r²SCAN gives Cd₃Gd (space group #194) an Im ε_inter at ħω = 0.5 eV of 95, an Im ε_inter at ħω = 0.75 eV of 69, an Im ε_inter at ħω = 1 eV of 41, an Im ε_inter at ħω = 1.25 eV of 30, an Im ε_inter at ħω = 1.5 eV of 21 and an Im ε_inter at ħω = 2 eV of 15.
r²SCAN gives In₄PdNiBa₂ (space group #38) an Im ε_inter at ħω = 3 eV of 11 and an Im ε_inter at ħω = 5 eV of 5.1.
r²SCAN predicts that GaRh₅Mg₆ (space group #71) has an Im ε_inter at ħω = 3 eV of 7.9 and an Im ε_inter at ħω = 5 eV of 5.6.
r2SCAN+rVV10 gives MoTa₂Se₆ (space group #12) an Im ε_inter at ħω = 0.5 eV of 25, an Im ε_inter at ħω = 0.75 eV of 10, an Im ε_inter at ħω = 1 eV of 8.5, an Im ε_inter at ħω = 1.25 eV of 5.3, an Im ε_inter at ħω = 1.5 eV of 5.6 and an Im ε_inter at ħω = 2 eV of 7.9.
r2SCAN+rVV10 gives NiGe4 (space group P4/mmm) an Im ε_inter at ħω = 0.5 eV of 41, an Im ε_inter at ħω = 0.75 eV of 49, an Im ε_inter at ħω = 1 eV of 47, an Im ε_inter at ħω = 1.25 eV of 37, an Im ε_inter at ħω = 1.5 eV of 39 and an Im ε_inter at ħω = 2 eV of 28.
r²SCAN gives PtRh₈Y₃ (space group #166) an Im ε_inter at ħω = 3 eV of 16 and an Im ε_inter at ħω = 5 eV of 6.7.
r²SCAN gives Ti3Zn4Al2 (space group C2/m) an Im ε_inter at ħω = 0.5 eV of 33, an Im ε_inter at ħω = 0.75 eV of 34, an Im ε_inter at ħω = 1 eV of 37, an Im ε_inter at ħω = 1.25 eV of 26, an Im ε_inter at ħω = 1.5 eV of 21 and an Im ε_inter at ħω = 2 eV of 15.
r²SCAN gives In₄Au₄Ba₃ (space group #71) an Im ε_inter at ħω = 0.5 eV of 65, an Im ε_inter at ħω = 0.75 eV of 46, an Im ε_inter at ħω = 1 eV of 35, an Im ε_inter at ħω = 1.25 eV of 27, an Im ε_inter at ħω = 1.5 eV of 21 and an Im ε_inter at ħω = 2 eV of 16.